First-principles data

Crystal, Space group, Case, Functional, Remark, Result
tetragonal Heusler Rh2MnSb, -, -, r2SCAN meta-GGA, -, states at Fermi level with spin-orbit coupling 0.33 per eV per atom
BaCaSn, #62, -, r2SCAN meta-GGA, -, volume 38 Å³/atom
CaYAgTeSe2, Cmcm, -, r2SCAN+rVV10, -, field gradient Vzz (Y) 4.32 ×10²¹ V/m²; field gradient's asymmetry (Y) 0.06; field gradient Vzz (Te) 12.7 ×10²¹ V/m²; field gradient's asymmetry (Te) 0.56; field gradient Vzz (Se) 10.5 ×10²¹ V/m²; field gradient's asymmetry (Se) 0.28
NaPaOSe2, #63, -, HSE06 hybrid DFT, -, computed least direct gap 1.72 eV; computed band gap with spin-orbit coupling 1.57 eV; computed least direct gap with spin-orbit coupling 1.57 eV
CdCON2H4Cl2, #2, holes in the valence band, r2SCAN with spin–orbit coupling, "The holes are so heavy that they may hop rather than move in bands, which the calculation assumes", Seebeck coefficient at 600 K (doping 1e+18 per cm³) 812 μV/K; Seebeck coefficient at 600 K (doping 1e+19 per cm³) 614 μV/K; Seebeck coefficient at 600 K (doping 1e+20 per cm³) 415 μV/K; Seebeck coefficient at 600 K (doping 1e+21 per cm³) 214 μV/K
ZrNi4Ag, #216, -, r2SCAN meta-GGA, -, interband ε2 (0.5 eV) 40; interband ε2 (0.75 eV) 95; interband ε2 (1 eV) 56; interband ε2 (1.25 eV) 40; interband ε2 (1.5 eV) 42; interband ε2 (2 eV) 20
Al2CO, P-4m2, +1% biaxial strain in the (001) plane, r2SCAN meta-GGA, -, "energy relative to the unstrained cell 1.615 meV/atom; mean in-plane stress, positive in tension 2.405 GPa"
Rb7NaZn2O6, #2, -, r2SCAN shifted to the HSE06 gap, -, refractive index at 589 nm (at 22° from b) 1.74; refractive index at 589 nm (at 22° from c) 1.81; refractive index at 589 nm (at 36° from a) 1.82
TiSiO4, #65, -, SevenNet-l3i5 (machine-learned potential), -, volume 9 Å³/atom
Sc2MnTiO6, #146, -, DFT-LDA, doubtful: it includes the strain energy of another functional's geometry, formation energy -3.4 eV/atom
stannite Ag2CdSnS4, -, "tin-site vacancy, defect formation energy minimized over growth conditions", r2SCAN+rVV10 with HSE06 band edges, further charges may be stable, formation energy with Fermi level at valence band top (charge -3) 7.03 eV; formation energy with Fermi level at valence band top (charge -4) 9.03 eV
Rb2SnAs2, Ibam, -, r2SCAN+rVV10 shifted to the HSE06 gap, -, refractive index at long wavelengths 2.54; electronic permittivity 6.47; refractive index at 589 nm 3.10; birefringence at long wavelengths 0.341; birefringence at 589 nm 0.325; onset of direct absorption at 1 per μm 1.96 eV